| Crystal | Symmetry | Case | Functional | Remark | Result |
|---|---|---|---|---|---|
| NiTlRbBr6 | P312 | - | r2SCAN+U+rVV10 | - | principal component of the electric field gradient at the rubidium site -2.88 ×10²¹ V/m²; asymmetry parameter η of the Rb EFG tensor 0.00; magnitude of CQ(Rb) 9.28 MHz; highest-frequency Rb NQR line 4.64 MHz; principal component of the electric field gradient at the thallium site 2.33 ×10²¹ V/m²; asymmetry parameter η of the Tl EFG tensor 0.00 |
| Cd4TeSe3 | R3m | - | HSE06+SOC | - | 600 K intrinsic carrier concentration 2.1e+16 per cm³; 900 K intrinsic carrier concentration 3e+17 per cm³ |
| Mn5Si3-type Y5Si3 | - | sodium at the silicon position, sublattice concentration 1/12 | hybrid DFT (HSE06) | - | ΔE_sub 4.11 eV |
| MnCoHfSi2 | I-4m2 | - | DFT (PBEsol) | - | volume per atom 13.4 Å³ per atom |
| Cd3PbSe2S2 | P1 | P1 configuration, 50% heteroatomic pairs | DFT (r2SCAN) | doubtful: it includes the strain energy of another functional's geometry | enthalpy of formation -0.66 eV atom⁻¹ |
| amorphous 33.1Ta2O5–49.6ZrO2–17.3Al2O3 (mol%) | - | - | r2SCAN+rVV10 | a learned potential made the glass | dielectric constant (electronic part) 4.16; static dielectric constant 18.5 |
| AlGaN2 | P4/mmm | under 3 GPa pressure | hybrid DFT (HSE06) | - | minimum optical phonon frequency ω_min at the Γ point (imaginary modes negative) 239.0 1/cm |
| Pd5SrAs2 | Immm | - | DFT (r2SCAN) | - | N(EF) 0.67 per eV per atom |
| HfGeCl6 | P-31c | - | r2SCAN+rVV10 | - | B/G 2.07; vl 2.70 km/s; shear-wave speed cs 1.46 km/s; average speed of sound 1.63 km/s; Debye temperature 162 K; minimum lattice contribution to the thermal conductivity 0.35 W/mK |
| Ni–GaN(10-10) interface | - | - | DFT (r2SCAN) | - | interfacial energy 2.19 J/m² |
| MoWTe2Se2 | P3m1 | - | r2SCAN+rVV10 | - | in-plane (ab) hole effective mass 0.56 m₀ |
| SnNa4O3 | Cc | holes | r2SCAN+SOC | - | Seebeck coefficient S at T = 900 K and doping concentration 1e+18 cm⁻³ 745 uV/K; Seebeck coefficient S at T = 900 K and doping concentration 1e+19 cm⁻³ 547 uV/K; Seebeck coefficient S at T = 900 K and doping concentration 1e+20 cm⁻³ 349 uV/K; Seebeck coefficient S at T = 900 K and doping concentration 1e+21 cm⁻³ 152 uV/K |
| Cu2SiSe2.25S0.75 | Cc | random substitutional alloy | DFT (r2SCAN) | - | mean Cu–Se NN distance 2.41 Å; mean Cu–S NN distance 2.28 Å; mean Si–Se NN distance 2.32 Å; mean Si–S NN distance 2.20 Å |
| SnCd3Se4 | I-42m | - | hybrid DFT (HSE06) | - | theoretical minimum direct energy gap 2.144 eV; directionally averaged hole effective mass (harmonic mean) 0.740 m₀ |
| Li2B3O4F3 | P212121 | at 300 K | DFT (r2SCAN) | - | κph with boundary scattering for 100 nm grains 1.2 W/mK; constant-volume volumetric heat capacity ρc_v 2.24 MJ/(m³ K) |
| TiZrGe | P-62m | - | DFT (r2SCAN) | - | ρ × λ (worst axis) 53.4 ×10⁻¹⁶ Ω m² |
| WRuCu | I4mm | -1% biaxial strain in the (110) plane | DFT (r2SCAN) | - | DOS near EF (about ±0.2 eV) 0.911 states/eV per atom; average electron speed at the Fermi level 2.241 10⁵ m/s; strain energy 5.118 meV per atom; mean in-plane stress (negative in compression) -5.799 GPa |
| monoclinic zirconium(IV) oxide | P21/c | titanium at the zirconium position | hybrid DFT (HSE06) | - | magnetic moment (q = +1) 1 Bohr magnetons; magnetic moment (q = 0) 0 Bohr magnetons; magnetic moment (q = -1) 1 Bohr magnetons; magnetic moment (q = -2) 2 Bohr magnetons |
| AlMnFe2 | P4/mmm | - | DFT (r2SCAN) | - | volume dependence of the magnetic moment, ∂ln m/∂ln V 0.54; bulk modulus 151 GPa |
| AlFe8Y3 | R3m | - | DFT (r2SCAN) | - | principal component of the electric field gradient at the aluminum site 0.04 ×10²¹ V/m²; asymmetry parameter η of the Al EFG tensor 0.00; magnitude of CQ(Al) 0.150 MHz; highest-frequency Al NQR line 0.045 MHz |
| SnIn3Sr2 | Cm | - | DFT (r2SCAN) | - | DOS at the Fermi level (SOC included) 0.38 per eV per atom |
| C14H13IN2PdS | P-1 | - | r2SCAN+rVV10 | - | energy above the convex hull 250 meV per atom; atomisation energy per atom 4.88 eV atom⁻¹; density ρ 2.20 g/cc; ΔEf with SOC 0.022 eV atom⁻¹ |
| MoRe3 | P63/mmc | - | DFT (r2SCAN) | - | net magnetization 0.00 μB/atom |
| LaIrPF | P4/nmm | - | DFT (r2SCAN) | - | principal component of the electric field gradient at the lanthanum site -5.84 ×10²¹ V/m²; asymmetry parameter η of the La EFG tensor 0.00; magnitude of CQ(La) 29.1 MHz; highest-frequency La NQR line 6.24 MHz; principal component of the electric field gradient at the phosphorus site -4.43 ×10²¹ V/m²; asymmetry parameter η of the P EFG tensor 0.00 |
| RhNi2Co | I4/mmm | - | DFT (r2SCAN) | - | reflectance at 450 nm 69 %; reflectance at 550 nm 67 %; reflectance at 633 nm 68 %; reflectance at 650 nm 67 % |
| Be5Te4S | I-4m2 | - | hybrid DFT (HSE06) | - | theoretical band gap Eg 2.47 eV |
| Ta5V | P4/mmm | -1.5% uniaxial strain along [110] | DFT (r2SCAN) | - | mean transverse strain ε_trans 0.569 % |
| VLiO2 | C2/m | 600 K | r2SCAN+U | - | lattice thermal conductivity κL of an individual 100 nm crystallite along the a axis 5.4 W/mK; intragranular κ_lat along the b axis (grain size 100 nm) 5.8 W/mK; lattice thermal conductivity along the c axis within a single 100 nm grain 2.9 W/mK |
| Sr2Mn2O5 | Ima2 | - | r2SCAN+U | - | energy above the convex hull 50 meV per atom; density ρ 5.04 g/cc |
| amorphous Ti58Hf37Ge5 oxide | - | - | r2SCAN+rVV10 | a learned potential made the glass; this method failed its lab check; its conductivities tend to be low | vibrational thermal conductivity at 600 K in the Allen–Feldman model 1.14 W/mK |
| joegoldsteinite (manganese thiochromite) | - | - | hybrid DFT (HSE06) | - | theoretical band gap Eg 2.20 eV |
| FrTl3Cl8 | P-3m1 | - | r2SCAN+rVV10 | - | average Bader volume per Fr atom 46.5 Å3; average Bader volume per Tl atom 25.9 Å3; average Bader volume per Cl atom 36.5 Å3 |